{"formula": "Ag4Br3I", "sg": "I-42m", "xc": "r2SCAN+rVV10", "volume [Å³ per atom]": 31}
{"formula": "GeNO2Sc", "sg": "Imma", "xc": "SevenNet-l3i5+D3(BJ) (machine-learned potential)", "volume [Å³ per atom]": 10}